{"formula": "monoclinic C26H32N2O13", "sg": "#5", "xc": "HSE06", "calculated band gap [eV]": 4.6}
{"formula": "tetragonal NiAg8", "sg": "#139", "xc": "PBEsol", "energy of formation [eV/atom]": 0.1}
{"formula": "trigonal Ba2LaSe3", "sg": "#164", "xc": "r2SCAN+rVV10", "mean Bader basin volume (Ba) [Å³]": 28.0, "mean Bader basin volume (La) [Å³]": 24.3, "mean Bader basin volume (Se) [Å³]": 38.8}
{"formula": "orthorhombic Ho5CoSb2", "sg": "#62", "xc": "r2SCAN+rVV10", "bulk modulus [GPa]": 67}
{"formula": "tetragonal Tl4BaSe7", "sg": "#127", "xc": "r2SCAN+rVV10", "net moment [μB/atom]": 0.0}
{"formula": "orthorhombic Ca2Rh2Al", "sg": "#71", "xc": "r²SCAN", "states at the Fermi level [per eV per atom]": 0.42}
{"formula": "monoclinic ZrTiMoO6", "sg": "#7", "xc": "r2SCAN+U", "mean electron mass [m_e]": 1.10}
{"formula": "rhombohedral graphite (C)", "sg": "R-3m", "case": "+2% uniaxial strain along [11-20]", "xc": "LDA", "lowest optical phonon at the zone centre (negative if imaginary) [cm⁻¹]": 882.0}
{"formula": "I41/amd YSi2(103) on P63/mmc Ti2AlC(0001)", "xc": "r2SCAN+rVV10", "work of separation [J/m²]": 3.65, "shortest distance across [Å]": 2.47, "contact potential [eV]": -0.46}
{"formula": "C10H6Br4Cl2CuN2", "sg": "C2/c", "xc": "r2SCAN+rVV10", "mean electron mass [m_e]": 49.00}
{"formula": "La3AgSiSe7", "sg": "P63", "case": "Se on Si's site", "xc": "HSE06", "transition level above valence band (-1/-2) [eV]": 1.59, "transition level below conduction band (-1/-2) [eV]": 0.77}
{"formula": "trigonal CaAgCrCl6", "sg": "#163", "xc": "r2SCAN+U shifted to the HSE06 gap", "refractive index at long wavelengths": 1.90, "electronic permittivity": 3.61, "refractive index at 589 nm": 1.97, "birefringence at long wavelengths": 0.009, "birefringence at 589 nm": 0.005, "Abbe number": 16}
{"formula": "Pt3Zn2", "sg": "P4/mmm", "xc": "r²SCAN", "states at the Fermi level [per eV per atom]": 0.39}
{"formula": "tetragonal ScZn2In", "sg": "#123", "xc": "r²SCAN", "quadrupole coupling size (Zn) [MHz]": 7.85, "highest NQR line (Zn) [MHz]": 2.35, "field gradient Vzz (In) [×10²¹ V/m²]": 11.2, "field gradient's asymmetry (In)": 0.00, "quadrupole coupling size (In) [MHz]": 210, "highest NQR line (In) [MHz]": 35.0}
{"formula": "rhombohedral BaSiF6", "sg": "#166", "xc": "r²SCAN", "remark": "has imaginary modes", "most imaginary phonon frequency [cm-1]": -24, "highest phonon frequency [cm-1]": 823, "highest longitudinal phonon frequency at gamma [cm-1]": 823}
{"formula": "cubic Ba2PmUO6", "sg": "#225", "xc": "HSE06", "remark": "4f moments left out", "sizes of the largest moments within atomic spheres (U) [μB]": 0.87}
{"formula": "cubic Cu6IrO8Cl", "sg": "#225", "xc": "r²SCAN", "volume [Å³/atom]": 12}
{"formula": "Sc3VO", "sg": "P4/mmm", "xc": "r²SCAN", "reflectance (450 nm) [%]": 45, "reflectance (550 nm) [%]": 47, "reflectance (633 nm) [%]": 47, "reflectance (650 nm) [%]": 49}
{"formula": "orthorhombic SrPtGa2Si", "sg": "#44", "xc": "r²SCAN", "resistivity times mean free path along worst axis [×10⁻¹⁶ Ω m²]": 21.5}
{"formula": "hexagonal SmMgTl", "sg": "#189", "xc": "HSE06", "undoped Seebeck coefficient (300 K) [μV/K]": -13, "undoped Seebeck coefficient (600 K) [μV/K]": -23, "undoped Seebeck coefficient (900 K) [μV/K]": -23}
{"formula": "cubic Nb3Ru", "sg": "#223", "xc": "PET-MAD-S 1.6 (machine-learned potential)", "energy of formation [eV/atom]": -0.2}
{"formula": "tetragonal Zn2GeTe4", "sg": "#121", "case": "uniaxial [100] strain of +1.5%, laterally clamped", "xc": "r²SCAN", "lowest optical phonon at the zone centre (negative if imaginary) [cm⁻¹]": 55.78}
{"formula": "tetragonal Cs4KI5", "sg": "#139", "xc": "r2SCAN+rVV10", "mean Bader basin volume (Cs) [Å³]": 41.8, "mean Bader basin volume (K) [Å³]": 26.1, "mean Bader basin volume (I) [Å³]": 64.7}
{"formula": "Ni5GeSb", "sg": "P4/mmm", "xc": "r²SCAN", "plasma frequency [eV]": 3.65, "rms Fermi velocity [×10⁵ m/s]": 3.67, "resistivity times mean free path [×10⁻¹⁶ Ω m²]": 14.6, "lowest plasma frequency [eV]": 3.55, "highest plasma frequency [eV]": 3.70, "resistivity times mean free path along best axis [×10⁻¹⁶ Ω m²]": 14.3}